Simulation summary

Calculations on antisite As on the P sublattice in Ca8AsP3I4 (space group No. 166) (growth conditions most conducive to defect formation) with r²SCAN+rVV10 with HSE06 band edges yield a formation energy E_f of the defect with charge +1 for a Fermi level at the top of the valence band of -0.22 eV and a formation energy E_f of the defect with charge 0 for a Fermi level at the top of the valence band of -0.03 eV.
With r²SCAN+SOC, we obtain for n-type conduction in CuPt-ordered In0.5Ga0.5P a maximum PF/τ at 300 K with a Seebeck coefficient of at least 100 μV/K in magnitude of 1.4 ×10¹⁰ W/(m K² s) and a maximum PF/τ at 600 K with a Seebeck coefficient of at least 100 μV/K in magnitude of 5.2 ×10¹⁰ W/(m K² s).
Calculations on a pair made of a N-for-O substitution and an O vacancy in tetragonal SnO with r2SCAN meta-GGA yield an E(d = 3.81 Å) − E(nearest pair) for q = +1 (lowest found) of 0.12 eV and an E(d = 4.94 Å) − E(nearest pair) for q = +1 (lowest found) of 0.37 eV.
Calculations on the yttrium indium hafnium selenide Y3In3HfSe8 (space group No. 166) with r²SCAN+rVV10 yield an enthalpy of formation of -1.5 eV/atom.
Calculations on the manganese cobalt niobium silicide MnCoNbSi2 (space group No. 119) with r2SCAN meta-GGA (remark: not the ground state; doubtful) yield a single-crystal elastic constant C44 of 85.08 GPa, a M_orb for the most magnetic atomic species of 0.026 Bohr magnetons, a Poisson's ratio (Voigt–Reuss–Hill average) of 0.305, a longitudinal sound speed in the polycrystalline material of 6.553 km/s, a transverse sound velocity vt of the polycrystalline aggregate of 3.471 km/s and a θD from the mean sound velocity of 484.7 K.
Calculations on ordered AgIn0.5Al0.5OSe (space group No. 1) with r2SCAN meta-GGA yield a lowest zone-centre optic mode frequency (negative when imaginary) of 37.66 cm⁻¹.
Calculations on Fe3RuCoNi2 intermetallic (space group No. 38) with r2SCAN meta-GGA yield a volume per atom of 12 Å3/atom.
With r2SCAN meta-GGA, we obtain for 121Sb Mössbauer spectroscopy of Tl3SbO7 (space group No. 63) an isomeric shift of Sb referred to InSb of 8.26 mm/s, a quadrupole coupling eQV_zz at the Sb site of -2.72 mm/s, a Vzz at the Sb nucleus of 6.20 ×10²¹ V/m² and an asymmetry parameter of the electric field gradient at Sb of 0.39.
With r²SCAN+U shifted to the HSE06 gap, we obtain for KMgMoF6 (space group Imma) a long-wavelength refractive index of 1.45, an electronic dielectric constant of 2.10, a n at 589 nm of 1.46, a birefringence in the long-wavelength limit of 0.019, a birefringence at a wavelength of 589 nm of 0.020 and an Abbe number Vd of 61.
With r2SCAN meta-GGA, we obtain for the yttrium zirconium boride YZr2B6 (space group No. 191) a volume per atom of 11 Å3/atom.
Calculations on the cesium potassium neptunium fluoride Cs2KNpF6 (space group No. 166) with r²SCAN shifted to the HSE06 gap yield a calculated E_onset − Eg of 1.53 eV, an optical absorption edge at 10 μm⁻¹ (direct transitions only) of 4.59 eV, a direct optical absorption coefficient α at λ = 589 nm of 0.00 per μm and a photovoltaic efficiency limit of a 0.5 μm film from direct optical transitions of 1.6 %.
Calculations on Y12MgCo6 intermetallic (space group No. 204) with r2SCAN meta-GGA yield a Vzz at the Y nucleus of -4.10 ×10²¹ V/m², an asymmetry parameter of the electric field gradient at Y of 0.58, a Vzz at the Mg nucleus of 0.00 ×10²¹ V/m², a Vzz at the Co nucleus of -4.42 ×10²¹ V/m², an asymmetry parameter of the electric field gradient at Co of 0.92 and an absolute value of eQV_zz/h at the cobalt nucleus of 44.9 MHz.
With r²SCAN+rVV10, we obtain for a statistically disordered mixed crystal of In0.889Al0.111As (space group No. 216) an energy of mixing of 4.0 meV per atom, a regular-solution interaction parameter of 0.081 eV per shared site, a theoretical density of 5.44 g/cm^3 and a deviation from Vegard's law, (V − V_Vegard)/V_Vegard of -0.2 %.
With r²SCAN+rVV10 shifted to the HSE06 gap, we obtain for InNb4Te4Se4 (space group No. 160) an ordinary index no at 589 nm (E ⊥ c) of 3.32 and a RI at 589 nm (along c) of 2.97.
With r²SCAN+rVV10, we obtain for In6I3BrCl2 (space group No. 12) an enthalpy of formation of -0.7 eV/atom.
Calculations on ordered ScPt5Sb0.5As0.5 (space group No. 139) with MS2 (remark: doubtful: the average over energy may be far from the value at the Fermi level itself, and can even change the other way) yield an average DOS within approximately ±0.4 eV of the Fermi level of 0.232 states/eV per atom.